formula  space group  theory  unit cell volume [Å³]  number of atoms in the cell
Mn$_3$Ir$_3$Co$_3$Pb$_2$Si  Imm2, no. 44  HSE06 hybrid DFT  355.9  24
SbTe  Fm-3m, no. 225  r²SCAN+rVV10  246.1  8